Mg6SeS5 (C2/m), Se vacancy by r2SCAN with HSE06 band edges -> (2+/+) charge transition level above the VBM 2.22 eV, (2+/+) charge transition level below the CBM 1.32 eV, (+/0) charge transition level above the VBM 2.60 eV, (+/0) charge transition level below the CBM 0.93 eV
Sr2Cu2CmRuO9 (P3m1) by r2SCAN meta-GGA -> ΔEf -1.93 eV/atom
Pm-3m KMgF3(110) on P4mm BaTiO3(110), fit 2 by r2SCAN+rVV10 -> separation work 2.23 J/m², minimum atom–atom distance between film and substrate 2.03 angstrom, interface dipole 0.250 eV
monoclinic Fe1 O5 Rb6 Zn1 (No. 8) by HSE06 hybrid DFT -> largest magnitude of the magnetisation integrated over one Fe-centred atomic sphere 3.28 Bohr magnetons, largest magnitude of the magnetisation integrated over one O-centred atomic sphere 0.14 Bohr magnetons
orthorhombic Mg4 Pb1 S3 Se2 (No. 44), on the lattice of PbCd4S3Se2 by DFT (PBEsol) -> hole effective mass (harmonic mean over directions) 2.541 m0
monoclinic Be1 Se4 Zn3 (No. 6) by r2SCAN meta-GGA -> minimum distance from Zn to its nearest neighbors 2.418 angstrom, longest Zn bond length in the first coordination shell 2.483 angstrom
Ba3Sr3Bi2N2 (P63/mmc) by r2SCAN+SOC -> SOC-induced valence-band spin splitting 0.00 meV, VB spin-splitting coefficient α 0.00 eV Å, conduction-band spin splitting 0.00 meV, spin-splitting coefficient αCB 0.00 eV Å
rhombohedral Ag2 Cl6 Pb1 Sr1 (No. 148) by LDA (VWN) -> calculated band gap Eg 3.04 eV
orthorhombic Ag3 Ca2 Sn5 (No. 36) by r2SCAN meta-GGA -> mean Bader basin volume V_Bader of Ca 15.2 Å³, mean Bader basin volume V_Bader of Ag 23.7 Å³, mean Bader basin volume V_Bader of Sn 28.9 Å³
P63/mmc MoSe2(0001) on P63/mmc Al5C3N(0001) by r2SCAN+rVV10 -> separation work 0.582 J/m², minimum atom–atom distance between film and substrate 2.83 angstrom, interface dipole 0.116 eV
rhombohedral O24 P6 Ti3 W1 (No. 146), titanium vacancy (VTi), site 3a at 0 0 0.22 by r2SCAN with HSE06 band edges (remark: further charges may be stable) -> number of unpaired electrons (q = -4) 0.00
Ti4GeSi7 (P-1) by DFT (PBEsol) -> critical temperature for superconductivity with Coulomb parameter μ* = 0.10 0.00 K, critical temperature for superconductivity with Coulomb parameter μ* = 0.16 0.00 K
tetragonal Ni1 Pt2 Ta1 (No. 139) by SevenNet-l3i5 (machine-learned potential) (remark: without LO-TO splitting) -> highest-frequency Γ mode without LO–TO splitting 200 cm-1
HfCuSn (P4/nmm) by AM05 -> calculated band gap Eg 0.00 eV
orthorhombic Si1 Ta1 V1(001) surface (No. 62), 3.9 Å film by SCAN+rVV10 (remark: doubtful: it includes the strain energy of another functional's geometry) -> E_surf 3.14 J/m²
cubic F6 Ir1 Yb1 (No. 225) by r2SCAN meta-GGA -> spontaneous magnetization 0.082 T